Computed values

Formula	Symmetry	Theory	Remark	KI–LiI mixing energy (Fm3̄m endmembers as reference) [meV/atom]
KLi3I4	Pm-3m	DFT (PBEsol)	doubtful: the cell and its end members may not have kept one structure	100.3